Calculated properties

InLa₄SbS₉ [#92]; revPBE+D3; formation energy -1.7 eV per atom
RbPbInTe3 [Cmcm]; r2SCAN+rVV10; field gradient Vzz (In) -9.53 ×10²¹ V/m²; field gradient's asymmetry (In) 0.53; quadrupole coupling size (In) 178 MHz; highest NQR line (In) 29.0 MHz
ZrCdSi₂O₇ [#5]; G0W0+BSE; binding energy of the lowest direct exciton 0.603 eV; energy of the lowest bright exciton 5.914 eV; refractive index at 589 nm with excitons 1.841
Cs2AgInCl6 double perovskite [Fm-3m]; GW (G0W0@r2SCAN); quasiparticle weight at valence top 0.77; quasiparticle weight at conduction bottom 0.82